Simulation summary

According to LDA, Ga4AlN2As3 (R3m) has a DOS near E_F (about ±0.2 eV) of 0.072 states/eV per atom.
According to r2SCAN+rVV10, C20H10Cl2N2O2 (P-1) has a formation energy per atom of -0.13 eV per atom.
At the PBEsol level, V2MoO8 (Cmm2) (-2.25% uniaxial strain along [010]) shows a theoretical energy gap of 0.91 eV.
At the r2SCAN+D3(BJ) level, Zr2TaS5Te (Cm) (+0.5% biaxial strain in the (001) plane) shows a lattice parameter along the a axis of 18.86 Å, a b-axis lattice constant of 3.606 Å, a cell length c of 6.197 Å, a mass per unit volume of 5.133 g/cc, an average nearest-neighbor distance of 2.543 Å and a smallest first-neighbour distance of tellurium of 2.884 Å.
At the r2SCAN level, Sc4GaAl3 (R-3m) shows an average interband contribution to Im(ε) in the 800–2500 nm range of 21.
According to r2SCAN, BiCuMo2O8 (P1) has a CBM effective mass of 1.40 m₀.
At the LDA level, CsAuTe2Se(110) surface (C2/c) (11.6 Å film) shows a CBM depth below vacuum of 3.74 eV.
At the r2SCAN level, BaZnAsF (P4/nmm) shows a CBM effective mass of 0.24 m₀.
According to r2SCAN+rVV10, Ba2GaSnS5 (Cmc2_1) (remark: metallic, and in good metals electrons carry most of the heat) has a Pugh ratio (K/G) of 2.48, a longitudinal sound velocity v_L of 4.04 km/s, a v_t of 2.07 km/s, a Debye-averaged speed of sound of 2.32 km/s, a Θ_D of 234 K and a theoretical minimum κ_L of 0.52 W/(m K).
At the r2SCAN+rVV10 level, HfTiS6 (Pm) (at 300 K) shows a median speed of heat-carrying phonons along the lowest-κ direction of 1.8 km/s and a median phonon scattering time for heat-carrying modes in the direction of poorest heat conduction of 75 ps.
According to r2SCAN+rVV10, Ba3InBi3 (Cmce) has a pressure coefficient of the band gap dE_g/dP of -46.7 meV/GPa, a theoretical hydrostatic deformation potential of the gap (dE_g/dlnV) of 1.41 eV, a theoretical direct-gap volume deformation potential a_V of 1.41 eV and a bulk modulus of elasticity of 30.2 GPa.
At the r2SCAN level, spinel HgAl2Se4 shows a shear modulus of 27.3 GPa, a tensile modulus of 72.6 GPa, a Poisson coefficient of 0.33, a mass per unit volume of 5.87 g/cc, a bulk modulus of elasticity of 70.7 GPa and a universal anisotropy of 2.4. Measurements on it find a density of 6.06 g/cm³ (spinel, metastable high-pressure phase, X-ray density). Measurements on HgAl2Se4 (defect chalcopyrite, I-4) find a bulk modulus of 66 GPa.
According to r2SCAN+rVV10 shifted to the HSE06 gap, C4H8F4MoN2O4Zn (P3121) has a RI at 589 nm (polarization ⊥ c) of 1.72 and a n_c(589 nm) of 1.77.
According to r2SCAN with HSE06 band edges, a substitutional N impurity at the O site (N_{O}) in AgAuO2 (P2_1/c) (in equilibrium with the phases into which the crystal would decompose) has a defect formation energy at the valence band maximum (q = 0) of 3.57 eV and a defect formation energy at the valence band maximum (q = -1) of 4.93 eV.
At the r2SCAN+rVV10 level, Ta2N(11-2-1) (P-31m) grown on AgAlTe2(110) (I-42d) shows a shortest interfacial contact distance of 2.66 Å and an interface dipole of 0.13 eV.
According to HSE06, LaScPt2Ge2 (P-3m1) has a lowest Γ-point phonon frequency excluding acoustic modes (imaginary reported as negative) of 55.77 cm-1.
At the r2SCAN level, Ag4SeS (P4mm) shows a hull distance of 16 meV atom⁻¹, a cohesive energy of 2.94 eV per atom and a mass per unit volume of 6.38 g/cc. Experimentally, Ag4SeS (aguilarite, P21/c) has a density of 7.586 g/cm³ (specific gravity of mineral).
At the rVV10 level, C4Br4S3 (P-1) (at 2 GPa) shows a CBM effective mass of 1.33 m₀.
According to PBEsol, MgSe2 (Pnnm) (remark: doubtful) has a direction-averaged optical dielectric constant of 7.769 and a directionally averaged long-wavelength refractive index of 2.787.
According to r2SCAN, BaPdAl (P213) has an avg. Bader charge (Ba) of 1.22 e, an avg. Bader charge (Pd) of -2.23 e and an avg. Bader charge (Al) of 1.02 e.
According to HSE06, RbTiSe2S (P-1) has a theoretical energy gap of 1.34 eV.
At the r2SCAN level, La8NiIr3Au4 (R-3m) shows a width of the photon-energy range with hyperbolic dispersion of 0.00 eV and an average interband contribution to Im(ε) in the 800–2500 nm range of 27.
At the r2SCAN+rVV10 level, MgBeTe2 (I-42d) shows a mean Mg on-site force constant of 85 N/m, a mean Be on-site force constant of 92 N/m and a mean Te on-site force constant of 116 N/m.
At the HSE06 level, Cs2LaPrS4 (P2/m) (remark: 4f levels left out) shows a theoretical E_g (direct) of 3.15 eV.